Calculated properties

[AMSET without the carriers' screening of phonons (r2SCAN's bands fitted to HSE06's, with spin-orbit coupling)] NaCu7Ti2Se8 (F-43m), temperature: 300, bands: hse06, carriers: electrons, doping: 19: μn at 300 K from AMSET = 2 cm²/Vs, μe (AMSET, 300 K, second-best axis) = 2 cm²/Vs, relative contribution of polar optical phonons to electron scattering in the pure crystal at 300 K = 74 %, polar optical phonon scattering rate of electrons in the pure crystal at 300 K = 96.8 per ps, electron drift mobility μ computed using AMSET at a carrier density of 10¹⁹ cm⁻³ and 300 K = 1 cm²/Vs, n-type electrical conductivity from AMSET at a carrier density of 10¹⁹ cm⁻³ and T = 300 K = 2 S/cm